Within PBEsol0, SrRu2O6 [P-31m] is found to have a volume of the unit cell of 118.5 Å³, a number of atoms in the cell of 9 and a volume per atom of 13.17 Å³.
Within DFT (r2SCAN), Y2Ru2Zn [Immm] is found to have a unit-cell volume of 199.1 Å³, a number of formula units Z of 2 and a volume per atom of 19.91 Å³.